When Pt3Tl2P (P6/mmm) is calculated with r2SCAN meta-GGA, the total spin moment per formula unit is 0.00 μB.